{"formula": "La1 Ru4 Si4 Y1", "sg": "No. 65", "xc": "LAK", "remark": "doubtful: it includes the strain energy of another functional's geometry", "energy relative to the composition-weighted average of LaRu2Si2 and YRu2Si2 in their I4/mmm forms [meV/atom]": 10.38}